DFT results

compound & space group & method & remark & result \\
\hline
Sr2TaNbO7 & Amm2, orthorhombic & r²SCAN & - & volume of the unit cell 618.4 Å³; number of atoms in the cell 44 \\
Rb2PbCd2Se4 & C2/m, monoclinic & GGA-PBEsol & - & unit cell volume 547.6 Å³; number of formula units Z 2; volume per atom 30.42 Å³ \\
MnGe2O6 & P42/mnm, tetragonal & HSE & - & unit cell volume (Z = 2) 166.1 Å³ \\
VSn & I4/mmm, tetragonal & vdW-DF3-opt2 & - & unit cell volume (Z = 4) 151.6 Å³ \\
Ag2HgSnTe4 & I-42m, tetragonal & HSE & - & unit cell volume 544.8 Å³; number of atoms in the cell 16 \\
BaLi2S2 & P-3m1 & DFT-LDA & - & volume of the conventional unit cell 108.0 Å³; number of atoms in the cell 5; volume per atom 21.61 Å³ \\
EuSi2 & I4/mmm, tetragonal & GGA-PBEsol & - & cell volume V (6 atoms) 134.2 Å³ \\
cattierite (CoS2) & - & rev-vdW-DF2 & - & volume of the conventional unit cell 164.5 Å³; number of atoms in the cell 12 \\
Sc5Cu4Al & P4/mmm, tetragonal & PET-OMat-S (machine-learned potential) & - & unit-cell volume (10 atoms) 176.5 Å³ \\
TiZnBi & I4/mmm, tetragonal & r2SCAN+SOC & - & volume of the unit cell (12 atoms) 244.9 Å³ \\
Hg4SeS3 & P3121, trigonal & r²SCAN & - & volume of the conventional unit cell (24 atoms) 625.9 Å³ \\
GeSb2Se2Te2 & R3m, rhombohedral & rev-vdW-DF2 & - & conventional cell volume (hexagonal axes, 21 atoms) 598.7 Å³ \\
SiNF & Pca21 & r²SCAN & - & conventional cell volume 143.8 Å³; number of atoms in the cell 12 \\
Nb4C2P & Cmcm & r²SCAN & - & unit-cell volume 376.0 Å³; number of atoms in the cell 28 \\
Pt3TeSe5 & P31m, trigonal & PET-MAD-S 1.6 (machine-learned potential) & doubtful: it relaxed to a cell whose proportions differ from the given one's by over 8% & volume of the unit cell (9 atoms) 209.8 Å³ \\
Tl3VO4 & Imm2, orthorhombic & MACE-MPA-0 (machine-learned potential) & - & conventional cell volume 353.5 Å³; number of formula units Z 2 \\
CaLaAu2As2 & P-3m1, trigonal & GGA-PBEsol & - & volume of the unit cell 135.1 Å³; number of formula units Z 1 \\
LaCl & R-3m, rhombohedral & rev-vdW-DF2 & - & unit cell volume (hexagonal axes, Z = 6) 385.4 Å³ \\
ZrSnO4 & C2/c & r2SCAN+rVV10 & - & conventional cell volume (24 atoms) 273.1 Å³ \\
Ba4PtO6 & R-3c & GGA-PBE & - & cell volume (hexagonal axes, 66 atoms) 1190 Å³ \\
MgAg2TiSe4 & I-4 & r²SCAN & - & cell volume V (16 atoms) 417.1 Å³ \\
LaY2Cu & P4/mmm & DFT-LDA & doubtful: it relaxed to a cell whose proportions differ from the given one's by over 8% & cell volume V 100.6 Å³; number of atoms in the cell 4 \\
TlFe2SnCl8 & P1, triclinic & r2SCAN+U+rVV10 & - & volume of the conventional unit cell (Z = 1) 339.6 Å³; volume per atom 28.30 Å³ \\
Zn2AlGa3O8 & R-3m, rhombohedral & DFT-LDA & - & volume of the conventional unit cell (hexagonal axes) 417.6 Å³; number of atoms in the cell 42 \\
Mg2Cd2Ta2O9 & P-3c1 & r²SCAN & - & unit-cell volume 358.8 Å³; number of formula units Z 2 \\
LaPuCd2As2O2 & P4mm, tetragonal & r²SCAN & - & unit cell volume 162.6 Å³; number of atoms in the cell 8; volume per atom 20.32 Å³ \\
LiSr5Si2Bi & Pnma & r²SCAN & - & conventional cell volume 1173 Å³; number of atoms in the cell 36 \\
Mg2ScVO6 & Cc, monoclinic & PET-OMat-S (machine-learned potential) & - & conventional cell volume (40 atoms) 482.4 Å³ \\
Ta2NbSi6 & C222, orthorhombic & GGA-PBE & - & unit cell volume (Z = 2) 264.8 Å³ \\
NbCo2Ni & Pmm2, orthorhombic & GGA-PBE & - & cell volume (Z = 1) 50.14 Å³; volume per atom 12.54 Å³ \\
Sb2TeSe5 & Cmcm, orthorhombic & r2SCAN+rVV10 & - & unit-cell volume 1015 Å³; number of formula units Z 4; volume per atom 31.71 Å³ \\
Sc6RuP2 & P-62m & N12 & - & unit cell volume (Z = 1) 163.3 Å³ \\